DFT results

Compound  Space group  Method  Result
inverse trirutile Cr2WO6  P42/mnm, no. 136  r2SCAN+U  unit cell volume (Z = 2) 187.2 Å³
TaZnAl2  I-4m2, no. 119  hybrid DFT (HSE06)  cell volume V 125.2 Å³; number of formula units Z 2
MgNiMnO4  Pmma, no. 51  r2SCAN+U  unit-cell volume (Z = 2) 143.2 Å³; volume per atom 10.23 Å³
CoIr  P-3m1, no. 164  DFT-PBEsol  unit cell volume 50.00 Å³; number of formula units Z 2; volume per atom 12.50 Å³
Y2TaAs3O  Immm  DFT-PBEsol  unit-cell volume 290.4 Å³; number of formula units Z 2; volume per atom 20.75 Å³
SnGeSe2  Pmc21, no. 26  r2SCAN+rVV10  unit cell volume 202.4 Å³; number of atoms in the cell 8
CuCdAlS3  C2221, no. 20  r2SCAN+rVV10  cell volume V 486.2 Å³; number of formula units Z 4; volume per atom 20.26 Å³
Sr4As2ClBr  P2/m, no. 10  PET-OMAD-S (machine-learned potential)  conventional cell volume (8 atoms) 248.9 Å³
NaInBi  P1, no. 1  PET-OMAD-S (machine-learned potential)  conventional cell volume 188.1 Å³; number of formula units Z 2; volume per atom 31.34 Å³
Ni3Cu2Ga  Cmmm, no. 65  MACE-MPA-0 (machine-learned potential)  cell volume V (Z = 2) 140.0 Å³
rocksalt LiBr  Fm-3m, no. 225  DFT (r2SCAN)  unit cell volume 164.6 Å³; number of atoms in the cell 8
TlCl3  P63/m, no. 176  r2SCAN+rVV10  cell volume (8 atoms) 209.6 Å³; volume per atom 26.20 Å³
Cr2Te3  R-3, no. 148  DFT-PBEsol  volume of the conventional unit cell (hexagonal axes, 30 atoms) 710.9 Å³
LuCuSe2  R-3m  DFT (LDA)  cell volume (hexagonal axes, 12 atoms) 308.7 Å³
BaMgNH  P63mc  DFT (LDA)  cell volume V (Z = 2) 135.4 Å³
WMoS4  P-6m2, no. 187  PBE+D3(BJ)  conventional cell volume (6 atoms) 104.0 Å³